First-principles data

At the PBE+D3(BJ) level, 4H-SnS2 (space group P63mc) shows a unit-cell volume of 135.5 Å³ and a number of formula units Z of 2.
At the MACE-MPA-0 (machine-learned potential) level, B2 RuTi shows a unit-cell volume (2 atoms) of 29.13 Å³.
At the MACE-MPA-0 (machine-learned potential) level, barium titanium ruthenium oxide (Ba$_2$TiRuO$_6$) (space group P4/mmm) shows a unit-cell volume (Z = 1) of 133.2 Å³ and a volume per atom of 13.32 Å³.
At the PBE level, C1 Mo1 N1 Ta1 (space group P3m1) shows a unit-cell volume (Z = 1) of 43.15 Å³.